Calculated properties

formula, space group, theory, ρ × λ (worst axis) [×10⁻¹⁶ Ω m²]
Pd2AgZn9, P4/mmm, r²SCAN, 10.1
LaHfPt, P4/nmm, r²SCAN, 16.2
TiNbAu, P21/m, r²SCAN, 27.6
RuO2, P42/mnm, r²SCAN, 20.5
SrCu2In3, Cmcm, r²SCAN, 66.1
Ba2Pd5In4, Fmmm, r²SCAN, 35.0
RuRh3In4, P4/mmm, r²SCAN, 23.4
Y3Ir2Pd, Cmmm, r²SCAN, 23.3
Ca8Pt2Si, Cm, r²SCAN, 104
Mg2RhIn5, Cmcm, r²SCAN, 24.7
Ni2InAs, Pbcm, r²SCAN, 15.4
CaCo2C2, I4/mmm, r²SCAN, 18.4